PBEsol predicts that Zn4N (space group Pm-3m) has a unit cell volume of 69.02 Å³ and a number of atoms in the cell of 5.